Simulation summary

Formula & Symmetry & Case & Method & Migration barrier for interstitial Cu along the easiest path, by a learned potential [eV] \\
\hline
C$_{41}$Si$_{39}$ & P$\bar{4}$, tetragonal & ion: Cu, by: interstitial, directions: 1 & a learned potential (on structures that it relaxed and DFT didn't) & 0.85 \\